Computed values

- Pt2CuAl (Pmmm): r²SCAN lowest zone-center optical phonon frequency (negative if imaginary) 88.70 cm^-1, directionally averaged linear coefficient of thermal expansion (CTE) at room temperature 9.960 10⁻⁶/K, Grüneisen parameter at room temperature 2.285, constant-pressure heat capacity at room temperature 95.96 J/(mol K), entropy at 298.15 K 136.08 J/(mol K)
- corundum-type vanadium trioxide (V2O3) (R3̄c), [0001]–[112̄0] shear strain: +2.25%: PBEsol+DMFT Sommerfeld coefficient γ 77.65 mJ/(mol K²)
- cubic SnCoFeTi (F4̄3m), (110)-oriented surface, 6.3-Å-thick slab: PBEsol+DMFT Sommerfeld coefficient γ 45.76 mJ/(mol K²)
- cubic Pd₃CdO₄ (Pm3̄n): r²SCAN distance to the convex hull 0.0 meV/atom, atomisation energy per atom 3.85 eV/atom, DOS at EF 0.14 per eV per atom, unenhanced Sommerfeld coefficient γ 2.64 mJ/(mol K²), crystallographic density Dx 8.62 g/cm³
- rhombohedral PuCeP₂ (R3̄m): r²SCAN distance to the convex hull 0.0 meV/atom, atomisation energy per atom 5.13 eV/atom, DOS at EF 1.44 per eV per atom, unenhanced Sommerfeld coefficient γ 13.60 mJ/(mol K²), crystallographic density Dx 7.59 g/cm³, formation energy with SOC -1.638 eV/atom
- HfRh6In5 (Cmmm): r²SCAN distance to the convex hull 0.0 meV/atom, atomisation energy per atom 4.89 eV/atom, DOS at EF 0.30 per eV per atom, unenhanced Sommerfeld coefficient γ 8.4 mJ/(mol K²), crystallographic density Dx 11.47 g/cm³, formation energy with SOC -0.645 eV/atom
- orthorhombic Ni₂FeMnB₄ (Pmm2): r2SCAN, harmonic high-to-low edge ratio of the lowest-lying vibrational band gap at the r2SCAN level (1 if no gap opens) 1.24, zero-point energy (r2SCAN) 75.3 meV/atom, S_vib(298 K, r2SCAN) 124.0 J/(mol K), volumetric heat capacity at 298 K in the harmonic approximation (r2SCAN) 3.72 MJ/(m³·K)
- monoclinic ReMoS₃Se (P2/m): PBEsol+DMFT Sommerfeld coefficient γ 7.062 mJ/(mol K²)
- orthorhombic RuBi₂AgO₈ (Cmmm): r²SCAN distance to the convex hull 80 meV/atom, atomisation energy per atom 3.86 eV/atom, DOS at EF 0.15 per eV per atom, unenhanced Sommerfeld coefficient γ 4.3 mJ/(mol K²), crystallographic density Dx 8.01 g/cm³, formation energy with SOC -0.745 eV/atom
- tetragonal Ir₃FeCe₂Si₄ (P4̄m2): r²SCAN distance to the convex hull 0.0 meV/atom, atomisation energy per atom 6.25 eV/atom, DOS at EF 0.45 per eV per atom, unenhanced Sommerfeld coefficient γ 10.6 mJ/(mol K²), crystallographic density Dx 10.2 g/cm³, formation energy with SOC -0.974 eV/atom
- La₈.₁O₅₇.₃B₁₅Si₃.₁Mg₁₆.₅ glass: r2SCAN+rVV10 (remark: a learned potential made the glass) vibrational entropy S_vib at room temperature 2.00 k_B per atom, ZPE 92.0 meV/atom
- monoclinic AlNi₂P (P2₁/c): r²SCAN distance to the convex hull 48 meV/atom, atomisation energy per atom 4.63 eV/atom, DOS at EF 0.28 per eV per atom, unenhanced Sommerfeld coefficient γ 2.68 mJ/(mol K²), crystallographic density Dx 5.97 g/cm³
- tetragonal IrFe₃La₄Si₄ (P4̄m2): r²SCAN distance to the convex hull 76 meV/atom, atomisation energy per atom 5.23 eV/atom, DOS at EF 0.67 per eV per atom, unenhanced Sommerfeld coefficient γ 19.1 mJ/(mol K²), crystallographic density Dx 6.86 g/cm³, formation energy with SOC -0.603 eV/atom
- tetragonal ordered Ta₂.₅Nb₀.₅Rh (P4̄m2): PBEsol+DMFT Sommerfeld coefficient γ 4.892 mJ/(mol K²)
- monoclinic Pt₂NiTe₄ (C2/m): r²SCAN distance to the convex hull 104 meV/atom, atomisation energy per atom 3.85 eV/atom, DOS at EF 0.45 per eV per atom, unenhanced Sommerfeld coefficient γ 7.42 mJ/(mol K²), crystallographic density Dx 10.12 g/cm³, formation energy with SOC -0.235 eV/atom
- tetragonal SnS₂ (stannic sulfide) (I4̄2d): a learned potential, harmonic, at constant volume, without any electrons' part, on a structure that the potential relaxed and DFT didn't constant-volume heat capacity CV at 298 K (MLIP, harmonic approximation) 66.9 J/(mol K) [measured: SnS2 (P-3m1): heat capacity 70.1 J/(mol K) (298.15 K)]